Calculated properties

DFT (r2SCAN) run on o-hafnium dioxide (Pca2₁), O vacancy defect next to a Hf vacancy defect (remark: v_Hf–v_O(-4) may not be converged; v_Hf–v_O(-6) may not be converged) finished: transition level ε(6-/4-) measured from the VBM = 4.93 eV
hybrid DFT (HSE06) run on gallium(II) selenide (GaSe) (C2/m), Se vacancy defect, 4i position, fractional coordinates 0.34, 0, 0.94 (remark: further charges may be stable) finished: transition level ε(0/2+) measured from the VBM = 0.26 eV, transition level ε(0/2+) measured down from the CBM = 1.89 eV, transition level ε(-/0) measured from the VBM = 1.69 eV, transition level ε(-/0) measured down from the CBM = 0.47 eV, transition level ε(2-/-) measured from the VBM = 1.89 eV, transition level ε(2-/-) measured down from the CBM = 0.26 eV
r2SCAN with HSE06 band edges run on Sr₅Ge₂N₆ (C2/c), S substitutional on N, frac. coords [0.22, 0.07, 0.44], Wyckoff symbol 8f finished: transition level ε(-/+) measured from the VBM = 2.02 eV
hybrid DFT (HSE06) run on NbO(AsO₄) (P4/n), interstitial Nb finished: transition level ε(+/5+) measured from the VBM = 2.61 eV, transition level ε(+/5+) measured down from the CBM = 2.22 eV
hybrid DFT (HSE06) run on BGO (BGO), interstitial O (remark: further charges may be stable) finished: transition level ε(0/+) measured from the VBM = 0.80 eV, transition level ε(0/+) measured down from the CBM = 4.15 eV, transition level ε(2-/0) measured from the VBM = 2.00 eV, transition level ε(2-/0) measured down from the CBM = 2.95 eV
r2SCAN with HSE06 band edges run on Sr₂Sn (Pnma), Na substitutional on Sr, Wyckoff position 4c at (0.15, 0.25, 0.57) finished: transition level ε(-/0) measured from the VBM = 0.01 eV, transition level ε(-/0) measured down from the CBM = 0.58 eV
r2SCAN with HSE06 band edges run on calcium dioxide (CaO₂) (C2/c), F substitutional on O finished: transition level ε(0/+) measured from the VBM = 1.09 eV, transition level ε(0/+) measured down from the CBM = 4.21 eV, transition level ε(-/0) measured from the VBM = 1.84 eV, transition level ε(-/0) measured down from the CBM = 3.46 eV
r2SCAN with HSE06 band edges run on chalcopyrite In₀.₅Ga₀.₅P (I4̄2d), O substitutional on P (remark: further charges may be stable) finished: transition level ε(-/+) measured from the VBM = 1.13 eV, transition level ε(-/+) measured down from the CBM = 0.84 eV